Computed values

Task: estimate the r2SCAN result for Ba1 Li1 Tl4 in Cmcm.
Answer: energy above hull 20 meV/atom, cohesive energy 2.32 eV/atom, states at Fermi level 0.45 per eV per atom, unenhanced Sommerfeld coefficient 6.30 mJ/(mol K²), density 9.22 g/cm³ and formation energy with spin-orbit coupling -0.370 eV/atom

Task: estimate the r²SCAN+rVV10 result for ordered BiSb0.5As0.5 in R-3m.
Answer: energy above hull 67 meV/atom, cohesive energy 2.70 eV/atom, states at Fermi level 0.13 per eV per atom, unenhanced Sommerfeld coefficient 0.60 mJ/(mol K²), density 8.81 g/cm³ and formation energy with spin-orbit coupling 0.085 eV/atom

Q: What does r2SCAN give for Ca1 Cu1 Si2 in Cmcm?
A: The energy above hull is 39 meV/atom, the cohesive energy is 4.25 eV/atom, the states at Fermi level is 0.26 per eV per atom, the unenhanced Sommerfeld coefficient is 2.44 mJ/(mol K²) and the density is 3.80 g/cm³.

Q: What does r2SCAN give for V5Ru3 in Cmmm?
A: The energy above hull is 0.0 meV/atom, the cohesive energy is 5.65 eV/atom, the states at Fermi level is 0.64 per eV per atom, the unenhanced Sommerfeld coefficient is 12.16 mJ/(mol K²) and the density is 8.75 g/cm³.

Task: estimate the r2SCAN result for Ir4 Si1 Zn3 in I4/mmm.
Answer: energy above hull 4 meV/atom, cohesive energy 5.10 eV/atom, states at Fermi level 0.23 per eV per atom, unenhanced Sommerfeld coefficient 4.32 mJ/(mol K²), density 15.53 g/cm³ and formation energy with spin-orbit coupling -0.375 eV/atom

Task: estimate the r2SCAN result for ordered Sr1.5Ca0.5Mg in P4/mmm.
Answer: energy above hull 41 meV/atom, cohesive energy 1.84 eV/atom, states at Fermi level 1.04 per eV per atom, unenhanced Sommerfeld coefficient 7.32 mJ/(mol K²) and density 2.36 g/cm³

Task: estimate the r2SCAN result for ScNbSb in I4/mmm.
Answer: energy above hull 34 meV/atom, cohesive energy 5.05 eV/atom, states at Fermi level 0.59 per eV per atom, unenhanced Sommerfeld coefficient 4.20 mJ/(mol K²), density 6.78 g/cm³ and formation energy with spin-orbit coupling -0.712 eV/atom

Q: What does r2SCAN give for Sc3Ru2In3 in P-62m?
A: The energy above hull is 74 meV/atom, the cohesive energy is 4.46 eV/atom, the states at Fermi level is 0.72 per eV per atom, the unenhanced Sommerfeld coefficient is 13.52 mJ/(mol K²) and the density is 7.18 g/cm³.

Q: What does r2SCAN give for Pd3BiAs in Immm?
A: The energy above hull is 50 meV/atom, the cohesive energy is 3.78 eV/atom, the states at Fermi level is 0.48 per eV per atom, the unenhanced Sommerfeld coefficient is 5.60 mJ/(mol K²), the density is 10.71 g/cm³ and the formation energy with spin-orbit coupling is -0.269 eV/atom.

Task: estimate the r2SCAN result for Fe7Ni5 in Cmmm.
Answer: energy above hull 55 meV/atom, cohesive energy 4.70 eV/atom, states at Fermi level 0.69 per eV per atom, unenhanced Sommerfeld coefficient 19.6 mJ/(mol K²) and density 8.29 g/cm³

Q: What does r2SCAN give for Au2 Sr1 Y1 in P4/mmm?
A: The energy above hull is 47 meV/atom, the cohesive energy is 4.03 eV/atom, the states at Fermi level is 0.75 per eV per atom, the unenhanced Sommerfeld coefficient is 7.12 mJ/(mol K²), the density is 9.35 g/cm³ and the formation energy with spin-orbit coupling is -0.863 eV/atom.

Q: What does r2SCAN give for Al1 Pt4 Y1 Zn2 in R-3m?
A: The energy above hull is 73 meV/atom, the cohesive energy is 5.07 eV/atom, the states at Fermi level is 0.39 per eV per atom, the unenhanced Sommerfeld coefficient is 7.44 mJ/(mol K²), the density is 12.94 g/cm³ and the formation energy with spin-orbit coupling is -0.868 eV/atom.